DFT results

Interstitial O in rhombohedral BiAlO3 [R3c] (in the growth that favours it most) was studied in r2SCAN with HSE06 band edges (remark: further charges may be stable), where its formation energy (E_F = E_g/2) equals 3.31 eV. orthorhombic CdH₄Rb₂ [Pnma] was studied in r²SCAN, where its CBM effective mass equals 0.73 m_0. Within EAM (force field), monoclinic Ag₈Cu [C2/m] is found to have a cell volume per atom of 16.5 Å³/atom. MnFeIrGe [Pmn21] was studied in HSE, where its computed band gap equals 0.00 eV. Within r2SCAN with HSE06 band edges, a boron dopant on a silicon site (B_Si) in ABW-type AlO₄RbSi (growth conditions giving the lowest defect formation energy) (remark: further charges may be stable) is found to have a formation energy in the 0 charge state with the Fermi level at the valence band maximum of 1.33 eV and a formation energy in the -1 charge state with the Fermi level at the valence band maximum of 4.13 eV. C14H19N [P-1] was studied in HSE, where its computed band gap equals 4.79 eV. Pu3NH5 [C2/c] was studied in r²SCAN, where its magnetic moment per atom equals 0.00 μ_B/atom. trigonal Au₂CrO₂ [P3̄m1] ((0001)-plane biaxial strain: +1%) was studied in r2SCAN+SOC (remark: doubtful), where its electronic DOS in a window of about ±0.2 eV centered on the Fermi energy equals 0.358 states/eV per atom.